| Formula | Space group | Case | Theory | Remark | Result |
|---|---|---|---|---|---|
| Pt3Pd | I4/mmm | +3% biaxial strain in the (001) plane | r²SCAN+SOC | - | cell volume per atom 15.4 Å3/atom |
| HfTiPdAu | P4mm | - | r2SCAN meta-GGA | - | Bader partial charge averaged over Hf sites 0.99 e; Bader partial charge averaged over Ti sites 1.02 e; Bader partial charge averaged over Pd sites -0.94 e; Bader partial charge averaged over Au sites -1.07 e |
| Mg₂ZnSeS₂ (110) surface | Cmc2₁ | top layer MgZnSeS, then Mg₂S₂, from the bulk band edges | r2SCAN meta-GGA | - | surface EA 3.24 eV |
| LaAuZn11 | C2/m | - | r2SCAN meta-GGA | - | La 5d projected DOS at the Fermi level (states/eV per La atom) 0.73; La 4f projected DOS at the Fermi level (states/eV per La atom) 0.084; Au 5d projected DOS at the Fermi level (states/eV per Au atom) 0.059; Zn 3d projected DOS at the Fermi level (states/eV per Zn atom) 0.006 |
| Zn8TeSe7 | F-43m | Se on Zn's site, site 16e at 0.13 0.13 0.13 | HSE06 hybrid DFT | further charges may be stable | zero-phonon line energy E_ZPL for capture of an electron by the defect with charge +1 1.67 eV; Franck–Condon shift for electron capture at charge +1 0.60 eV; mean phonon energy ħω for electron capture at q = +1 21 meV; lower-bound Huang-Rhys factor for capture of an electron by the defect with charge +1 28.5; classical barrier for nonradiative electron capture in the +1 charge state 0.48 eV; peak emission energy Eem for electron capture at charge +1 (if radiative) 1.07 eV |
| Ti₂MnIr | P4/mmm | - | r2SCAN meta-GGA | - | NN Ti–Mn separation 2.56 angstrom; NN Ti–Ir separation 2.68 angstrom |
| Sc₃Ru₂Ir | P4/mmm | - | r2SCAN meta-GGA | - | Sc 3d projected DOS at the Fermi level (states/eV per Sc atom) 0.37; Ru 4d projected DOS at the Fermi level (states/eV per Ru atom) 0.46; Ir 5d projected DOS at the Fermi level (states/eV per Ir atom) 0.21 |
| Ca₂PO₃N | Pnma | neutral phosphorus vacancy (VP), P-rich | r2SCAN meta-GGA | - | formation energy before relaxation 14.89 eV; change in total magnetic moment 1 μB |
| TaCu₃Zn₂ | P4/mmm | - | r2SCAN meta-GGA | - | imaginary part of the interband dielectric function at 0.5 eV 131; imaginary part of the interband dielectric function at 0.75 eV 77; imaginary part of the interband dielectric function at 1 eV 31; imaginary part of the interband dielectric function at 1.25 eV 17; imaginary part of the interband dielectric function at 1.5 eV 11; imaginary part of the interband dielectric function at 2 eV 5.6 |
| Ag₂InBS₄ (100) surface | I4̄ | 5.5 Å film | DFT (PBEsol) | - | surface energy σ 0.45 J/m² |
| Zr₂SiAsTe₂ | P4̄m2 | - | r²SCAN+rVV10 | - | n(Zr 4d) per atom summed over filled states 3.1; occupied Zr 4d band centre relative to EF -3.03 eV; n(Si 3p) per atom summed over filled states 2.7; occupied Si 3p band centre relative to EF -3.79 eV; n(As 4s) per atom summed over filled states 1.5; occupied As 4s band centre relative to EF -11.98 eV |
| CaAg₂Te₂ | P3̄m1 | - | AMSET without the carriers' screening of phonons (r²SCAN's bands fitted to HSE06's, with spin-orbit coupling) | - | relative contribution of polar optical phonons to hole scattering in the pure crystal at 600 K 99 %; p-type power factor anisotropy at 600 K (AMSET, best-axis peak over worst-axis value at the same doping) 1.5; p-type PF_max (AMSET, best axis, 600 K) 12.8 μW/(cm K²); σ (p = 10¹⁹ cm⁻³, 600 K, AMSET) 24 S/cm; μh (p = 10¹⁹ cm⁻³, 600 K, AMSET) 15 cm²/(V s) |
| ScHfInGa | P4mm | - | r2SCAN meta-GGA | - | real part ε1 of the complex permittivity for 633 nm light 4.8; Im(ε) at 633 nm 19 |
| LaPt₃AuB | P6/mmm | - | r2SCAN meta-GGA | - | n(Au 5d) per atom summed over filled states 9.6; occupied Au 5d band centre relative to EF -4.76 eV; n(B 2p) per atom summed over filled states 2.5; occupied B 2p band centre relative to EF -5.41 eV |
| La₃Pd₄In₂ | C2/m | - | r2SCAN meta-GGA | - | single-crystal elastic constant C11 89.3 GPa; single-crystal elastic constant C12 63.1 GPa; single-crystal elastic constant C13 59.9 GPa; single-crystal elastic constant C22 125 GPa; single-crystal elastic constant C23 73.2 GPa; single-crystal elastic constant C33 107 GPa |
| SrCoO₃ | R3̄m | - | r²SCAN+U | - | density of states at the Fermi energy 0.24 per eV per atom |
| double perovskite Sr₂DyNbO₆ | - | titanium incorporated on the niobium sublattice (TiNb) | r²SCAN with HSE06 band edges | further charges may be stable | unpaired electron count at charge +1 0.00; unpaired electron count at charge 0 1; unpaired electron count at charge -1 0.00 |
| LaMgGa₂Al₂ | P3̄m1 | - | r2SCAN meta-GGA | - | plasma energy 4.63 eV; root-mean-square Fermi velocity 7.40 ×10⁵ m/s; electrical resistivity times electron MFP 18.4 ×10⁻¹⁶ Ω m²; lowest Drude plasma frequency 2.25 eV; largest principal value of ωp 5.45 eV; figure of merit ρλ along the optimal transport axis 13.7 ×10⁻¹⁶ Ω m² |
| Mn₆AlGe | P4/mmm | - | r2SCAN meta-GGA | - | imaginary part of the interband dielectric function at 0.5 eV 42; imaginary part of the interband dielectric function at 0.75 eV 46; imaginary part of the interband dielectric function at 1 eV 38; imaginary part of the interband dielectric function at 1.25 eV 27; imaginary part of the interband dielectric function at 1.5 eV 24; imaginary part of the interband dielectric function at 2 eV 21 |
| IrNi₇ | Fm3̄m | -1.5% uniaxial strain along [001] | DFT (PBEsol) | - | cell volume per atom 10.9 Å3/atom |
| MnS2 | Pnnm | (100) surface, ending in S over Mn | r2SCAN meta-GGA | - | electron work function 6.40 eV |
| ZrNiZn | P6̄2m | - | r2SCAN meta-GGA | - | size of the Zn NMR quadrupolar coupling CQ 2.62 MHz; highest-frequency Zn NQR line 0.719 MHz |
| InAlP₂ | Pmn2₁ | - | vdW-DF3-opt2 | - | cell volume per atom 23.2 Å3/atom |
| corundum (Al₂O₃) | - | yttrium-chlorine pair (YAl–ClO) | HSE06 hybrid DFT | - | (2+/+) level relative to the valence band maximum 0.28 eV; (2+/+) level's depth below the conduction band minimum 7.83 eV |